compound; space group; system; theory; result
Sc₃RuPt₂; P4/mmm; -; r2SCAN; resistivity times mean free path, ρλ (along c) 25.01 10⁻¹⁶ Ω m²
Hf₄TiMo; Amm2; at p = 2 GPa; HSE12s; calculated band gap 0.0 eV
Na₄Cr₃NpS₈; R3̄m; -; r2SCAN; "mean Bader charge (Na) 0.86 e; mean Bader charge (Cr) 1.40 e; mean Bader charge (Np) 1.90 e; mean Bader charge (S) -1.19 e"
Co8Zn; I4/mmm; -; r2SCAN; "elastic constant (C11) 356 GPa; elastic constant (C12) 67.6 GPa; elastic constant (C13) 165 GPa; elastic constant (C33) 268 GPa; elastic constant (C44) 143 GPa; elastic constant (C66) 39.7 GPa"
Ca₂IrGe₂; P4/mbm; -; r2SCAN; "absorption of a small sphere in water (400 to 700 nm) 14 μm²/μm³; absorption of a small sphere in water (700 to 1350 nm) 5.0 μm²/μm³"
Sr₃Au₄In₇; C2/m; -; r2SCAN; "elastic constant (C11) 101 GPa; elastic constant (C12) 40.0 GPa; elastic constant (C13) 37.3 GPa; elastic constant (C22) 97.6 GPa; elastic constant (C23) 49.6 GPa; elastic constant (C33) 86.4 GPa"
CsCaIBr₂; I4/mcm; -; r2SCAN+rVV10 shifted to the HSE06 gap; "refractive index at long wavelengths 1.79; electronic permittivity 3.20; refractive index at 589 nm 1.83; birefringence at long wavelengths 0.026; birefringence at 589 nm 0.030; Abbe number 31"
MnPd₃Ag₄; Immm; FM; PBEsol; formation energy -0.1 eV/atom